{"formula": "MoTaCN", "sg": "#25", "xc": "PET-OMat-S (machine-learned potential)", "lowest zone-center optical phonon frequency (negative if imaginary) [cm-1]": 199.6}
{"formula": "Cu(110) [Fm-3m] grown on CaUO4(10-11) [R-3m]", "xc": "r2SCAN+rVV10", "remark": "this method failed a lab check: work of separation", "W_sep [J/m^2]": 1.20}
{"formula": "Zr3Ti2Ge3", "sg": "P63/mcm", "xc": "r2SCAN+rVV10", "bulk modulus K [GPa]": 137}
{"formula": "iron titanium oxide (FeTiO3)", "sg": "#9", "xc": "HSE06, on the structure from r2SCAN+U", "ε_inf": 5.53}
{"formula": "LiMn(CO3)2", "sg": "P-1", "case": "at 300 K", "xc": "r2SCAN+U", "phonon frequency below which 50% of the heat is carried [cm-1]": 110, "phonon frequency below which 90% of the heat is carried [cm-1]": 234}
{"formula": "potassium vanadium chloride (K2VCl4)", "sg": "#139", "xc": "hybrid DFT (HSE06)", "highest V on-site moment magnitude within atom-centered spheres [Bohr magnetons]": 2.47}
{"formula": "yttrium zinc gold oxide (YZn2AuO4)", "sg": "#164", "xc": "DFT (r2SCAN)", "magnetic moment per atom [μB/atom]": 0.00}
{"formula": "CsMnTiS3", "sg": "P-1", "xc": "r2SCAN shifted to the HSE06 gap", "calculated offset of the absorption onset above the band gap [eV]": 0.16, "optical absorption coefficient for vertical transitions at a wavelength of 589 nm [per μm]": 8.7, "photovoltaic efficiency limit of a 0.5 μm film from direct optical transitions [%]": 22.1}